* FeB-type TiSi (Pnma): DFT (LDA) cell volume per atom 14.2 Å³ per atom